Na3ThP3O11 in No. 2 by r2SCAN shifted to the HSE06 gap → static refractive index n(0) 1.63, optical permittivity ε_opt 2.66, n at 589 nm 1.64, birefringence Δn at long wavelengths 0.014, 589 nm birefringence 0.014, νd 70
Ba3SiO in No. 62 by r2SCAN+rVV10 → B0 43 GPa